{"compound": "Mg2SiO4 (magnesium orthosilicate)", "space_group": "Fd-3m", "lab value": "standard entropy 82.7 J/(mol K) (ringwoodite, 298 K, calorimetry)", "method": "r2SCAN, harmonic", "upper-to-lower edge frequency ratio of the lowest phonon band gap (r2SCAN, 1 if no gap)": 1.26, "zero-point energy (ZPE) calculated with r2SCAN [meV per atom]": 89.4, "r²SCAN-calculated S_vib at 298 K [J/(mol K)]": 81.9}
{"compound": "intermetallic WRh2Zn", "space_group": "P4/mmm", "method": "r2SCAN, harmonic", "upper-to-lower edge frequency ratio of the lowest phonon band gap (r2SCAN, 1 if no gap)": 1, "zero-point energy (ZPE) calculated with r2SCAN [meV per atom]": 31.1, "r²SCAN-calculated S_vib at 298 K [J/(mol K)]": 129.6}
{"compound": "Sc4SbTe3", "space_group": "P6_3/mmc", "method": "r2SCAN, harmonic", "upper-to-lower edge frequency ratio of the lowest phonon band gap (r2SCAN, 1 if no gap)": 1.22, "zero-point energy (ZPE) calculated with r2SCAN [meV per atom]": 27.1, "r²SCAN-calculated S_vib at 298 K [J/(mol K)]": 292.0}
{"compound": "AgTe2 (silver telluride)", "space_group": "Pa-3", "method": "r2SCAN+rVV10, harmonic", "upper-to-lower edge frequency ratio of the lowest phonon band gap (r2SCAN, 1 if no gap)": 1.43, "zero-point energy (ZPE) calculated with r2SCAN [meV per atom]": 16.4, "r²SCAN-calculated S_vib at 298 K [J/(mol K)]": 148.8}
{"compound": "Lu2ZnSe4 (lutetium zinc selenide)", "space_group": "P6_3mc", "method": "r2SCAN+rVV10, harmonic", "upper-to-lower edge frequency ratio of the lowest phonon band gap (r2SCAN, 1 if no gap)": 1.04, "zero-point energy (ZPE) calculated with r2SCAN [meV per atom]": 24.7, "r²SCAN-calculated S_vib at 298 K [J/(mol K)]": 275.8}
{"compound": "TiP-type HfAs", "space_group": "P6_3/mmc", "method": "r2SCAN, harmonic", "upper-to-lower edge frequency ratio of the lowest phonon band gap (r2SCAN, 1 if no gap)": 1.17, "zero-point energy (ZPE) calculated with r2SCAN [meV per atom]": 29.2, "r²SCAN-calculated S_vib at 298 K [J/(mol K)]": 70.8}
{"compound": "ZrTiO4 (zirconium titanate)", "space_group": "P2/c", "lab value": "ZrTiO4 (Pbcn): standard entropy 116.7 J/(mol K) (298 K)", "method": "r2SCAN, harmonic", "upper-to-lower edge frequency ratio of the lowest phonon band gap (r2SCAN, 1 if no gap)": 1, "zero-point energy (ZPE) calculated with r2SCAN [meV per atom]": 69.4, "r²SCAN-calculated S_vib at 298 K [J/(mol K)]": 108.0}
{"compound": "Ti2Ge2N", "space_group": "P63/mmc", "method": "r2SCAN, harmonic", "upper-to-lower edge frequency ratio of the lowest phonon band gap (r2SCAN, 1 if no gap)": 1.34, "zero-point energy (ZPE) calculated with r2SCAN [meV per atom]": 49.7, "r²SCAN-calculated S_vib at 298 K [J/(mol K)]": 129.0}
{"compound": "W9Tc11Zn3Si37 (tungsten technetium zinc silicide)", "space_group": "P4mm", "method": "r2SCAN, harmonic", "upper-to-lower edge frequency ratio of the lowest phonon band gap (r2SCAN, 1 if no gap)": 1, "zero-point energy (ZPE) calculated with r2SCAN [meV per atom]": 50.9, "r²SCAN-calculated S_vib at 298 K [J/(mol K)]": 1296}
{"compound": "CdMgGe2P4", "space_group": "I-4", "method": "r2SCAN, harmonic", "upper-to-lower edge frequency ratio of the lowest phonon band gap (r2SCAN, 1 if no gap)": 1.1, "zero-point energy (ZPE) calculated with r2SCAN [meV per atom]": 44.3, "r²SCAN-calculated S_vib at 298 K [J/(mol K)]": 219.2}
{"compound": "CsMgF3 (cesium magnesium fluoride)", "space_group": "Pm-3m", "method": "r2SCAN, harmonic", "upper-to-lower edge frequency ratio of the lowest phonon band gap (r2SCAN, 1 if no gap)": 1.32, "zero-point energy (ZPE) calculated with r2SCAN [meV per atom]": 42.0, "r²SCAN-calculated S_vib at 298 K [J/(mol K)]": 133.5, "octahedral tilt mode frequency (r2SCAN, negative if imaginary) [1/cm]": 194}
{"compound": "CdTe (cadmium telluride)", "space_group": "Pa-3", "system": "element: Te", "lab value": "CdTe (F-43m): standard entropy 100.4 J/(mol K) (298 K)", "method": "r2SCAN+rVV10, harmonic", "upper-to-lower edge frequency ratio of the lowest phonon band gap (r2SCAN, 1 if no gap)": 1, "zero-point energy (ZPE) calculated with r2SCAN [meV per atom]": 18.4, "r²SCAN-calculated S_vib at 298 K [J/(mol K)]": 95.2, "average vibrational frequency of Te (r2SCAN) [1/cm]": 106, "average force constant of the Te atoms from the r2SCAN meta-GGA [N/m]": 100, "one-dimensional root-mean-square displacement of tellurium at 0 K from r2SCAN [angstrom]": 0.0419}